Within LDA, InAlP2 (P3m1) is found to have a unit-cell volume of 89.48 Å³ and a number of atoms in the cell of 4.

Within GFN1-xTB (tight binding), GeSi2 (Cm) is found to have a unit cell volume of 544.6 Å³ and a number of atoms in the cell of 24.

Within B3PW91, LaLuO2Te (I4mm) is found to have a volume of the unit cell of 203.9 Å³, a number of formula units Z of 2 and a volume per atom of 20.39 Å³.

Within LDA, SnSi6C (P-42m) is found to have a volume of the conventional unit cell (8 atoms) of 145.3 Å³.